Calculations on Ga3AlO6 (P-1) with DFT-r2SCAN yield a mean on site force constant (Ga) of 352 N/m, a mean on site force constant (Al) of 292 N/m and a mean on site force constant (O) of 275 N/m. With r2SCAN+U, we obtain for Ba2CrO4 (P2_1/c, no. 14) a gap slope with pressure of -30.9 meV/GPa, a computed gap slope with log volume of 1.92 eV, a computed least direct gap slope with log volume of 1.80 eV, a log moment slope with log volume of 0.07 and a hydrostatic bulk modulus of 62.1 GPa. With r2SCAN+rVV10, we obtain for cobalt(0001) in contact with tungsten disilicide (001) a spacing of 1.82 Å. Calculations on Ti2Ni2Cu (P4/mbm, no. 127) with DFT-r2SCAN yield a field gradient Vzz (Ti) of -2.45 ×10²¹ V/m², a field gradient's asymmetry (Ti) of 0.90, a quadrupole coupling size (Ti) of 14.7 MHz, a highest NQR line (Ti) of 2.86 MHz, a field gradient Vzz (Ni) of 5.50 ×10²¹ V/m² and a field gradient's asymmetry (Ni) of 0.26. With DFT-r2SCAN, we obtain for NbF4 (I4/mmm, no. 139) (remark: doubtful: the average over energy may be far from the value at the Fermi level itself, and can even change the other way) a density of states within about 0.2 eV of the Fermi level of 0.428 states/eV per atom. Calculations on Bi2Cu2HfO4S2 (I4/mmm, no. 139) with DFT-r2SCAN yield a bulk modulus of 124 GPa. Calculations on interstitial O in SrV2O6 (C2/m) (in the growth that favours it most) with r2SCAN with HSE06 band edges (remark: The perfect crystal gains by a distortion that a defect or a carrier set off in another calculation, so it is probably unstable at 0 K, and these numbers are for the undistorted form) yield a formation energy with Fermi level at valence band top (charge +4) of -1.78 eV, a formation energy with Fermi level at valence band top (charge +3) of -1.82 eV, a formation energy with Fermi level at valence band top (charge +1) of 0.01 eV, a formation energy with Fermi level at valence band top (charge 0) of 1.56 eV and a formation energy with Fermi level at valence band top (charge -1) of 4.76 eV. Calculations on Rh3Pd2Pt3 (C2/m, no. 12) with DFT-r2SCAN yield a states at Fermi level with spin-orbit coupling of 1.56 per eV per atom. Calculations on TbIr2Ge2 (P4/nmm, no. 129) with DFT-r2SCAN yield a states at Fermi level with spin-orbit coupling of 0.46 per eV per atom. With v2-sregTM, we obtain for CsK2OCl (P4/mbm, no. 127) (remark: doubtful) a hole mass (harmonic mean over directions) of 0.868 m_e. With DFT-r2SCAN, we obtain for Mg2Ni3Ga (P63/mmc) a colour CIELAB (L*) of 81, a colour CIELAB (a*) of 2, a colour CIELAB (b*) of 12 and a colour CIELAB (C*) of 12. Calculations on CoAl4Cu3 (P3m1, no. 156) with EAM (force field) (remark: doubtful: it relaxed to a cell whose proportions differ from the given one's by over 8%; without LO-TO splitting) yield a top optical phonon of 296 cm⁻¹. Calculations on Zn4FeScO7 (P6_3/mmc, no. 194) with r2SCAN+U yield a density of 5.20 g/cm³ and an energy above competing phases of 18 meV/atom. With r2SCAN+U+rVV10, we obtain for CuCdCl4 (C2/c, no. 15) a nearest neighbours (Cu–Cl) of 2.29 Å and a nearest neighbours (Cd–Cl) of 2.56 Å. Calculations on Fe15Ir (Pm-3m, no. 221) with DFT-r2SCAN yield a site moments (Ir) of 0.67 μB. Calculations on Sr2MnF6 (P4_2/mnm, no. 136) with r2SCAN+U shifted to the HSE06 gap yield an onset of direct absorption at 1 per μm of 7.27 eV, a computed onset above band gap of 2.22 eV, an onset of direct absorption at 10 per μm of 8.84 eV, a direct absorption at 589 nm of 0.00 per μm and an efficiency of an ideal solar cell 0.5 μm thick by direct absorption of 0.0 %.